First-principles data

Formula; Method; Remark; κ_AF at room temperature [W/(m K)]; Thermal diffusivity a (T = 300 K) [mm²/s]
a-Ge0.36Se0.31Sb0.18Si0.15; r2SCAN+rVV10; "a learned potential made the glass; this method failed its lab check; its conductivities tend to be low"; 0.187; 0.132
a-Ta0.87Zr0.13O2.43; r2SCAN+rVV10; "a learned potential made the glass; this method failed its lab check; its conductivities tend to be low"; 0.693; 0.314
amorphous aluminum silicon hafnium oxynitride (Si/(Al+Si+Hf) = 0.35, Hf/(Al+Si+Hf) = 0.13, N/(N+O) = 0.5); r2SCAN+rVV10; "a learned potential made the glass; this method failed its lab check; its conductivities tend to be low"; 1.10; 0.479
a-Zr0.83Hf0.1Al0.07O1.97; r2SCAN+rVV10; "a learned potential made the glass; this method failed its lab check; its conductivities tend to be low"; 1.02; 0.408
amorphous Ti57Zr23Pb20 oxide; r2SCAN+rVV10; "a learned potential made the glass; this method failed its lab check; its conductivities tend to be low"; 0.874; 0.364
a-Ge0.4Se0.33Si0.27; r2SCAN+rVV10; "a learned potential made the glass; this method failed its lab check; its conductivities tend to be low"; 0.252; 0.165
a-Si0.85Ti0.15Ox; r2SCAN+rVV10; "a learned potential made the glass; this method failed its lab check; its conductivities tend to be low"; 0.890; 0.528
a-Hf0.5Al0.37Ta0.13O1.88; r2SCAN+rVV10; "a learned potential made the glass; this method failed its lab check; its conductivities tend to be low"; 0.851; 0.336